First-principles data

| Crystal | Symmetry | Theory | Remark | Result |
|---|---|---|---|---|
| Sc<sub>4</sub>Ge<sub>3</sub> | I-43d | DFT-r2SCAN | - | elastic stiffness C11 183 GPa; elastic stiffness C12 39.6 GPa; elastic stiffness C44 46.7 GPa |
| Zr<sub>2</sub>FePtBi<sub>2</sub> | I-42d | DFT-r2SCAN | - | elastic stiffness C11 221 GPa; elastic stiffness C12 89.5 GPa; elastic stiffness C13 83.0 GPa; elastic stiffness C33 225 GPa; elastic stiffness C44 52.9 GPa; elastic stiffness C66 43.1 GPa |
| Ga<sub>3</sub>Bi | Pm-3m | DFT-r2SCAN | elastically unstable | elastic stiffness C11 44.2 GPa; elastic stiffness C12 48.5 GPa; elastic stiffness C44 5.3 GPa |
| Zr<sub>2</sub>V<sub>2</sub>C<sub>3</sub> | C2/m | DFT-r2SCAN | - | elastic stiffness C11 352 GPa; elastic stiffness C12 138 GPa; elastic stiffness C13 155 GPa; elastic stiffness C22 405 GPa; elastic stiffness C23 66.2 GPa; elastic stiffness C33 400 GPa |
| Sr<sub>2</sub>MgCu<sub>2</sub> | Immm | DFT-r2SCAN | - | elastic stiffness C11 52.4 GPa; elastic stiffness C12 26.4 GPa; elastic stiffness C13 28.6 GPa; elastic stiffness C22 52.6 GPa; elastic stiffness C23 18.6 GPa; elastic stiffness C33 48.9 GPa |
| CrFeB<sub>2</sub> | Amm2 | DFT-r2SCAN | - | elastic stiffness C44 206 GPa; elastic stiffness C55 224 GPa; elastic stiffness C66 247 GPa |
| ZnHfN<sub>2</sub> | R-3m | DFT-r2SCAN | elastically unstable | elastic stiffness C11 297 GPa; elastic stiffness C12 77.9 GPa; elastic stiffness C13 93.3 GPa; elastic stiffness C33 503 GPa; elastic stiffness C44 -1.7 GPa; elastic stiffness C14 -2.3 GPa |
| Cu(SeO<sub>2</sub>)<sub>2</sub>(AsF<sub>6</sub>)<sub>2</sub> | C2 | DFT-r2SCAN | - | elastic stiffness C11 27.6 GPa; elastic stiffness C12 10.3 GPa; elastic stiffness C13 20.8 GPa; elastic stiffness C22 24.9 GPa; elastic stiffness C23 12.0 GPa; elastic stiffness C33 29.5 GPa |
| Pd<sub>5</sub>Al<sub>6</sub> | Immm | DFT-r2SCAN | - | elastic stiffness C11 245 GPa; elastic stiffness C12 131 GPa; elastic stiffness C13 79.6 GPa; elastic stiffness C22 201 GPa; elastic stiffness C23 130 GPa; elastic stiffness C33 238 GPa |
| CrFeAlB<sub>2</sub> | Amm2 | DFT-r2SCAN | - | elastic stiffness C44 162 GPa; elastic stiffness C55 141 GPa; elastic stiffness C66 205 GPa |
| Cd<sub>2</sub>GeAs<sub>4</sub> | Pnma | DFT-r2SCAN | - | elastic stiffness C11 71.0 GPa; elastic stiffness C12 22.5 GPa; elastic stiffness C13 38.0 GPa; elastic stiffness C22 98.5 GPa; elastic stiffness C23 37.9 GPa; elastic stiffness C33 88.5 GPa |
| Y<sub>2</sub>AsTe | P6<sub>3</sub>/mmc | r²SCAN+rVV10 | - | elastic stiffness C11 127 GPa; elastic stiffness C12 44.1 GPa; elastic stiffness C13 52.7 GPa; elastic stiffness C33 133 GPa; elastic stiffness C44 64.8 GPa |
| Ba2Ti6O11N2 | Cm | DFT-r2SCAN | - | elastic stiffness C11 182 GPa; elastic stiffness C12 111 GPa; elastic stiffness C13 83.5 GPa; elastic stiffness C22 309 GPa; elastic stiffness C23 92.8 GPa; elastic stiffness C33 278 GPa |
| La<sub>3</sub>PtSe<sub>2</sub> | Immm | r²SCAN+rVV10 | - | elastic stiffness C11 120 GPa; elastic stiffness C12 35.0 GPa; elastic stiffness C13 65.3 GPa; elastic stiffness C22 126 GPa; elastic stiffness C23 37.6 GPa; elastic stiffness C33 115 GPa |
| Ti<sub>4</sub>C<sub>2</sub>SeS | P-6m2 | DFT-r2SCAN | - | elastic stiffness C11 337 GPa; elastic stiffness C12 95.9 GPa; elastic stiffness C13 99.2 GPa; elastic stiffness C33 357 GPa; elastic stiffness C44 152 GPa |
| AgZnAsS<sub>3</sub> | Cc | DFT-r2SCAN | - | elastic stiffness C44 19.1 GPa; elastic stiffness C55 18.5 GPa; elastic stiffness C66 29.4 GPa; elastic stiffness C15 2.6 GPa; elastic stiffness C25 -7.1 GPa; elastic stiffness C35 -8.3 GPa |
| Y<sub>3</sub>RhSe<sub>2</sub> | Immm | DFT-r2SCAN | - | elastic stiffness C11 126 GPa; elastic stiffness C12 36.9 GPa; elastic stiffness C13 60.7 GPa; elastic stiffness C22 150 GPa; elastic stiffness C23 45.6 GPa; elastic stiffness C33 122 GPa |
| TaIrAu | Imm2 | DFT-r2SCAN | - | elastic stiffness C11 326 GPa; elastic stiffness C12 249 GPa; elastic stiffness C13 141 GPa; elastic stiffness C22 377 GPa; elastic stiffness C23 205 GPa; elastic stiffness C33 371 GPa |
| C<sub>10</sub>H<sub>8</sub>Cl<sub>2</sub>HgN<sub>2</sub>S<sub>2</sub> | C2/c | r²SCAN+rVV10 | - | elastic stiffness C11 22.2 GPa; elastic stiffness C12 4.5 GPa; elastic stiffness C13 6.2 GPa; elastic stiffness C22 15.4 GPa; elastic stiffness C23 12.6 GPa; elastic stiffness C33 22.4 GPa |
| Ba<sub>2</sub>ZnTeO<sub>6</sub> | Fm-3m | DFT-r2SCAN | - | elastic stiffness C11 173 GPa; elastic stiffness C12 112 GPa; elastic stiffness C44 94.0 GPa |
| ScZn<sub>4</sub>Al | C2/m | DFT-r2SCAN | - | elastic stiffness C11 184 GPa; elastic stiffness C12 48.1 GPa; elastic stiffness C13 46.8 GPa; elastic stiffness C22 188 GPa; elastic stiffness C23 43.7 GPa; elastic stiffness C33 153 GPa |
| AgGaGeO<sub>4</sub> | I-4 | DFT-r2SCAN | - | elastic stiffness C11 111 GPa; elastic stiffness C12 60.3 GPa; elastic stiffness C13 65.4 GPa; elastic stiffness C33 82.8 GPa; elastic stiffness C44 25.5 GPa; elastic stiffness C66 26.7 GPa |
| V<sub>6</sub>NiIr | Pm-3 | DFT-r2SCAN | - | elastic stiffness C11 428 GPa; elastic stiffness C12 138 GPa; elastic stiffness C44 95.4 GPa |
| AgAlSiSe<sub>4</sub> | I-4 | r²SCAN+rVV10 and r²SCAN | - | elastic stiffness C11 58.8 GPa; elastic stiffness C12 20.4 GPa; elastic stiffness C13 36.6 GPa; elastic stiffness C33 53.7 GPa; elastic stiffness C44 24.8 GPa; elastic stiffness C66 18.5 GPa |
| LaCoRuGe<sub>2</sub> | I-4m2 | DFT-r2SCAN | - | elastic stiffness C11 227 GPa; elastic stiffness C12 91.8 GPa; elastic stiffness C13 80.0 GPa; elastic stiffness C33 151 GPa; elastic stiffness C44 77.6 GPa; elastic stiffness C66 90.6 GPa |
| Nb<sub>2</sub>V<sub>3</sub>Mo<sub>6</sub> | C2/m | DFT-r2SCAN | - | elastic stiffness C46 -28.2 GPa |
| MnSn<sub>2</sub>(BO<sub>3</sub>)<sub>2</sub> | C2/m | r²SCAN+U+rVV10 | - | elastic stiffness C46 3.9 GPa |
| CuSbF<sub>5</sub> | C2/c | r²SCAN+rVV10 | - | elastic stiffness C44 8.9 GPa; elastic stiffness C55 45.9 GPa; elastic stiffness C66 0.6 GPa; elastic stiffness C15 28.1 GPa; elastic stiffness C25 -6.0 GPa; elastic stiffness C35 -3.8 GPa |
| C<sub>6</sub>H<sub>12</sub>N<sub>2</sub>O<sub>6</sub>P<sub>2</sub>Zn<sub>2</sub> | P2<sub>1</sub>/c | r²SCAN+rVV10 | elastically unstable | elastic stiffness C44 24.6 GPa; elastic stiffness C55 20.0 GPa; elastic stiffness C66 10.8 GPa; elastic stiffness C15 -1.0 GPa; elastic stiffness C25 -3.2 GPa; elastic stiffness C35 -3.2 GPa |
| CaMg<sub>6</sub>Al | Amm2 | DFT-r2SCAN | elastically unstable | elastic stiffness C44 -9.1 GPa; elastic stiffness C55 18.8 GPa; elastic stiffness C66 14.3 GPa |
| Mg₂FeRuAs₂ | No. 12 | DFT-r2SCAN | - | elastic stiffness C11 167 GPa; elastic stiffness C12 66.6 GPa; elastic stiffness C13 75.4 GPa; elastic stiffness C22 154 GPa; elastic stiffness C23 59.1 GPa; elastic stiffness C33 177 GPa |
| SrMg<sub>2</sub>(AsO<sub>4</sub>)<sub>2</sub> | P-1 | DFT-r2SCAN | - | elastic stiffness C24 8.8 GPa; elastic stiffness C25 4.2 GPa; elastic stiffness C26 7.3 GPa; elastic stiffness C34 5.6 GPa; elastic stiffness C35 4.6 GPa; elastic stiffness C36 0.7 GPa |